First-principles data

sodium lutetium sulfide (NaLuS2) [R-3m, #166], -1.5% biaxial strain in the (0001) plane by r2SCAN meta-GGA => lowest optical phonon at the zone centre (negative if imaginary) 126.0 cm⁻¹, mean electronic relative permittivity 4.892, long-wavelength refractive index (mean over directions) 2.212, birefringence (extraordinary less ordinary index) -0.280
ordered In0.6Al0.4P0.4As0.6 [R3m, #160] by r2SCAN meta-GGA => lowest optical phonon at the zone centre (negative if imaginary) 37.25 cm⁻¹
Y2IrAuC [P4/mmm] by HSE06 hybrid DFT => lowest optical phonon at the zone centre (negative if imaginary) 16.52 cm⁻¹
Hf3Nb4N7 [C2/m, #12] by MACE-MPA-0 (machine-learned potential) => lowest optical phonon at the zone centre (negative if imaginary) 72.81 cm⁻¹
CdLuAsS [R3m] by PET-MAD-S 1.6 (machine-learned potential) => lowest optical phonon at the zone centre (negative if imaginary) 33.58 cm⁻¹
BeZnTe2 [Pmn2_1, #31] by r2SCAN meta-GGA => lowest optical phonon at the zone centre (negative if imaginary) 55.35 cm⁻¹, mean electronic relative permittivity 7.368, long-wavelength refractive index (mean over directions) 2.715
LaH2I [P-3m1, #164] by r2SCAN+D3(BJ) => lowest optical phonon at the zone centre (negative if imaginary) 35.57 cm⁻¹
Zr2N2Te [P63/mmc], -2% biaxial strain in the (0001) plane by r2SCAN meta-GGA => lowest optical phonon at the zone centre (negative if imaginary) 68.13 cm⁻¹